First-principles data

ordered PbHf₀.₅Ti₀.₅O₃ (P4/mmm) was studied in QSGW, where its photon energy at which the absorption coefficient reaches 10 μm⁻¹ equals 4.488 eV, its reflectivity at 589 nm equals 18.03 %, its n at 589 nm equals 2.476, its 589 nm extinction coefficient equals 0.000, its n at 193 nm equals 2.975 and its 193 nm extinction coefficient equals 1.446.
Within SCAN, hexagonal tungsten disilicide (+1% uniaxial deformation along [0001]) is found to have a photon energy at which the absorption coefficient reaches 10 μm⁻¹ of 1.410 eV, a reflectivity at 589 nm of 55.33 %, a n at 589 nm of 6.144, a 589 nm extinction coefficient of 1.993, a n at 193 nm of 2.527 and a 193 nm extinction coefficient of 3.609. When unstrained WSi2 (C11b, I4/mmm) is measured, the refractive index is 3.793 (single crystal, at 400 nm, in the basal plane, reflectivity and ellipsometry).
Within HSE06, the yttrium aluminum tantalum oxide YAlTa₂O₈ (P2) is found to have a photon energy at which the absorption coefficient reaches 10 μm⁻¹ of 5.877 eV, a reflectivity at 589 nm of 12.03 %, a n at 589 nm of 2.062, a 589 nm extinction coefficient of 0.000, a n at 193 nm of 2.930 and a 193 nm extinction coefficient of 0.646.
GaAl4As2Sb3 (Cm) was studied in r²SCAN, where its photon energy at which the absorption coefficient reaches 10 μm⁻¹ equals 2.345 eV, its reflectivity at 589 nm equals 34.76 %, its n at 589 nm equals 3.858, its 589 nm extinction coefficient equals 0.235, its n at 193 nm equals 1.023 and its 193 nm extinction coefficient equals 2.473.
Within DD-PBE0, HfLiNaO₆Te (R3) is found to have a photon energy at which the absorption coefficient reaches 10 μm⁻¹ of 6.898 eV, a reflectivity at 589 nm of 7.222 %, a n at 589 nm of 1.735, a 589 nm extinction coefficient of 0.000, a n at 193 nm of 2.070 and a 193 nm extinction coefficient of 0.032.
Within r²SCAN+D3(BJ), S₃Se₃SnZr₂ (R3) is found to have a photon energy at which the absorption coefficient reaches 10 μm⁻¹ of 1.417 eV, a reflectivity at 589 nm of 31.81 %, a n at 589 nm of 3.413, a 589 nm extinction coefficient of 0.740, a n at 193 nm of 2.235 and a 193 nm extinction coefficient of 2.202.
SnPbGe4Si10 (Amm2) was studied in B3LYP, where its photon energy at which the absorption coefficient reaches 10 μm⁻¹ equals 2.925 eV, its reflectivity at 589 nm equals 33.75 %, its n at 589 nm equals 3.773, its 589 nm extinction coefficient equals 0.019, its n at 193 nm equals 1.442 and its 193 nm extinction coefficient equals 3.353.
Within LDA, silicon carbide (P3m1) is found to have a photon energy at which the absorption coefficient reaches 10 μm⁻¹ of 4.566 eV, a reflectivity at 589 nm of 22.43 %, a n at 589 nm of 2.800, a 589 nm extinction coefficient of 0.000, a n at 193 nm of 3.950 and a 193 nm extinction coefficient of 1.880. As measured, SiC (moissanite) has a refractive index of 2.65 (single crystal, synthetic gemstone).